| formula | symmetry | case | theory | remark | result | experimental value |
|---|---|---|---|---|---|---|
| Tm2Si2O7 | C2/m | - | DFT-r2SCAN | - | highest polar longitudinal frequency 1166 cm-1 | - |
| CdZn3SeTeS2 | Amm2 | - | DFT-PBEsol | - | formation energy -0.6 eV per atom | - |
| amorphous Al2O3 | - | interstitial Ag, averaged over sites | DFT-HSE06 | this method failed its lab check; a learned potential made the glass; often metastable | transition level above valence band (+3/+2) -0.10 eV; transition level below conduction band (+3/+2) 5.56 eV | - |
| CuZn(110)/HfO2(101) (tetragonal zirconia type) stack | - | - | r²SCAN+rVV10 | this method failed a lab check: a work of adhesion's change between two substrates | work of separation 0.73 J/m²; work of adhesion (at most twice the metal's surface energy) 0.73 J/m²; contact angle 123 degrees | - |
| C15H24CrN3 | R3, No. 146 | - | r²SCAN+rVV10 | - | site moments (Cr) 2.32 μB | - |
| bilayer manganite Ca2LaMn2O7 | - | - | DFT-HSE06 | - | theoretical band gap 0.0 eV | - |
| SrYAgTe2S | Cmcm, No. 63 | p-type transport | HSE06 + SOC | - | highest power factor over relaxation time (300 K) 7.8 ×10¹⁰ W/(m K² s); highest power factor over relaxation time (600 K) 18 ×10¹⁰ W/(m K² s); highest power factor over relaxation time (900 K) 26 ×10¹⁰ W/(m K² s) | - |
| β-Al0.75Ga1.25O3/β-Al0.5In0.25Ga1.25O3 on β-Al0.25Ga1.75O3(−201) | - | - | a dielectric-dependent hybrid + SOC | - | electron barrier from the first layer into the second -0.343 eV; theoretical first layer's gap 5.817 eV; theoretical second layer's gap 5.229 eV | - |
| Gd2Zr2O7 | Fd-3m | - | r²SCAN and HSE06 | - | static dielectric constant 39 | static permittivity = 33 (pyrochlore) |
| Cs3AgCu2Cl8 | C2/m | - | r²SCAN+rVV10 | - | distance to the next valence band of its spin 0.00 eV | - |
| Rh4AuIn3 | P4/mmm, No. 123 | - | DFT-r2SCAN | - | shear modulus 61.2 GPa; Young's modulus 165 GPa; Poisson ratio 0.35; density 12.2 g/cm³; hydrostatic bulk modulus 178 GPa; universal anisotropy index 1.8 | - |
| Ba2SrLu4O9 | R32, No. 155 | - | mBEEF | - | theoretical smallest direct gap 3.976 eV | - |
| KNaPuCl6 | P-31c, No. 163 | - | r²SCAN+rVV10 | - | formation energy -2.2 eV per atom | - |
| gugiaite (Ca2BeSi2O7) | - | - | DFT-r2SCAN | - | largest coupling of a shear thickness vibration 6.0 %; largest transverse coefficient e31,f of a clamped film 0.59 C/m²; largest harvesting figure e31,f²/ε 4.6 GPa | - |
| Ba2Pt3AuIn4 | P-4m2 | - | DFT-r2SCAN | - | electrons per atom (filled shells, Ba 5p) 6.0; band centre from the Fermi level (filled shells, Ba 5p) -13.66 eV; electrons per atom (filled shells, Pt 5d) 9.2; band centre from the Fermi level (filled shells, Pt 5d) -2.90 eV; electrons per atom (filled shells, Au 5d) 9.7; band centre from the Fermi level (filled shells, Au 5d) -4.86 eV | - |
| Gd3Y13O24 | C2, No. 5 | T = 600 K | DFT-r2SCAN | - | cubic forces at classical thermal displacements percent of harmonic 21; four phonon percent of heat carrying phonons scattering 4; tunnelling percent of conductivity 16 | - |
| Na4Sr2SiP4 | Cc, No. 9 | - | DFT-HSE06 | - | theoretical least direct gap 1.64 eV | - |
| La2ZrPt3Si4 | P-4m2 | - | DFT-r2SCAN | - | electrons per atom (filled shells, Pt 5d) 8.9; band centre from the Fermi level (filled shells, Pt 5d) -4.11 eV; electrons per atom (filled shells, Si 3p) 2.9; band centre from the Fermi level (filled shells, Si 3p) -3.33 eV | - |
| La3Ag4In2 | C2/m | - | DFT-r2SCAN | - | unscreened plasma energy of free electrons 3.28 eV; least unscreened plasma energy over polarisations 2.74 eV; lowest plasmon 11.04 eV; plasmonic quality −ε1/ε2 at 633 nm 0.60; sunlight absorbed by an opaque piece 39 %; daylight through a 10 nm film 36 % | - |
| CuGa15As15I(110) surface | Cm, No. 8 | - | DFT-r2SCAN | - | surface energy 0.5 J/m² | - |
| VFe4Ir15 | P4/mmm | - | DFT-r2SCAN | - | states at Fermi level with spin-orbit coupling 0.88 per eV per atom; cohesive energy with spin-orbit coupling 6.13 eV/atom | - |
| Ba2EuUO6 | P21/c, No. 14 | - | DFT-r2SCAN | - | states at Fermi level with spin-orbit coupling 1.08 per eV per atom | - |
| Ti4Co4Ge7 | I4/mmm | - | DFT-r2SCAN | - | volume 14 Å³ per atom | - |
| AgCd2GaPo4 | Pmn21, No. 31 | - | DFT-r2SCAN | - | net magnetic moment 0.0 μB per atom | - |
| ScRhIr2B | P4/mmm, No. 123 | - | DFT-r2SCAN | - | field gradient Vzz (Sc) -0.80 ×10²¹ V/m²; field gradient's asymmetry (Sc) 0.00; quadrupole coupling size (Sc) 4.27 MHz; highest NQR line (Sc) 0.914 MHz; field gradient's asymmetry (Rh) 0.00 | - |
| PtAg3Au4 | I4/mmm, No. 139 | - | DFT-r2SCAN | - | interband ε2 (0.5 eV) 78; interband ε2 (0.75 eV) 20; interband ε2 (1 eV) 10; interband ε2 (1.25 eV) 7.6; interband ε2 (1.5 eV) 9.2; interband ε2 (2 eV) 10 | - |
| Ti2IrPd5 | Pbam | 193Ir Mössbauer spectrum | DFT-r2SCAN | - | isomer shift against Ir metal (Ir) 0.63 mm/s | - |
| LaPt3Ge2 | C2/m, No. 12 | - | DFT-r2SCAN | - | mean Bader basin volume (La) 20.2 Å³; mean Bader basin volume (Pt) 20.8 Å³; mean Bader basin volume (Ge) 14.5 Å³ | - |
| LiSmGe | P-62m, No. 189 | p-type transport | DFT-HSE06 | - | Seebeck coefficient at 300 K (doping 1e+20 per cm³) 93 μV/K; Seebeck coefficient at 300 K (doping 1e+21 per cm³) 40 μV/K | - |
| amorphous LaAlO3 | - | Y atom occupying a La site | DFT-HSE06 | this method failed its lab check; a learned potential made the glass; the carrier often lies away from the defect | standard deviation over sites of the transition level above valence band (+1/0) 0.34 eV; standard deviation over sites of the transition level above valence band (0/-1) 0.11 eV | - |
| Y2VO4(PO4) | I-4m2 | - | r²SCAN shifted to the HSE06 gap | - | onset of direct absorption at 1 per μm 4.95 eV; theoretical onset above band gap 0.28 eV; onset of direct absorption at 10 per μm 5.30 eV; direct absorption at 589 nm 0.00 per μm; efficiency of an ideal solar cell 0.5 μm thick by direct absorption 0.0 % | - |
| PtBi2 | P-3m1, No. 164 | Sb atom occupying a Bi lattice site, 16.7% Sb doping | DFT-PBEsol | - | density of states within about 0.4 eV of the Fermi level 0.558 states/eV per atom | - |